DFT results

AgNbI<sub>6</sub> (P-31c); r2SCAN+rVV10; calculated density 5.70 g/cm3; energy relative to competing phases 24 meV atom⁻¹; crystal binding energy relative to isolated atoms 2.77 eV per atom
K<sub>2</sub>EuTa<sub>2</sub>O<sub>7</sub> (I4/mmm); r2SCAN; calculated density 6.80 g/cm3; crystal binding energy relative to isolated atoms 6.30 eV per atom; Fermi-level density of states 0.24 per eV per atom
Na<sub>2</sub>CuAuH<sub>6</sub> (I4/mmm); r2SCAN; calculated density 5.14 g/cm3; energy relative to competing phases 58 meV atom⁻¹; crystal binding energy relative to isolated atoms 2.45 eV per atom
Cr<sub>2</sub>B<sub>2</sub>O<sub>5</sub> (P-1); r2SCAN+U; calculated density 3.64 g/cm3
ZnCrMoO<sub>4</sub> (Imma); r2SCAN+U; calculated density 5.90 g/cm3; energy relative to competing phases 15 meV atom⁻¹
UTcB<sub>4</sub> (Cmmm); r2SCAN; calculated density 10.23 g/cm3; Fermi-level density of states 0.25 per eV per atom
lead(IV) iodide (I-42m); optB86b-vdW; calculated density 5.41 g/cm3; energy relative to competing phases 234 meV atom⁻¹
paraelectric lithium tantalate; r2SCAN+rVV10; calculated density 7.45 g/cm3; energy relative to competing phases 18 meV atom⁻¹; crystal binding energy relative to isolated atoms 6.67 eV per atom [experiment: LiTaO3 (trigonal, R3c): density 7.454 g/cm³ (298 K, X-ray density)]
VTcO<sub>6</sub> (P1); r2SCAN; calculated density 4.09 g/cm3; energy relative to competing phases 71 meV atom⁻¹; crystal binding energy relative to isolated atoms 5.29 eV per atom
V2OsSi (Ama2); r2SCAN; calculated density 10.33 g/cm3; energy relative to competing phases -9 meV atom⁻¹; crystal binding energy relative to isolated atoms 6.09 eV per atom; Fermi-level density of states 0.51 per eV per atom
Heusler Au<sub>2</sub>ZrIn (Fm-3m); r2SCAN; calculated density 12.84 g/cm3; energy relative to competing phases 29 meV atom⁻¹; crystal binding energy relative to isolated atoms 4.26 eV per atom; Fermi-level density of states 0.31 per eV per atom
strontium metaniobate (P2<sub>1</sub>); r2SCAN; calculated density 4.93 g/cm3; crystal binding energy relative to isolated atoms 6.61 eV per atom [experiment: SrNb2O6 (monoclinic, P21/c): density 5.11 g/cm³ (298 K)]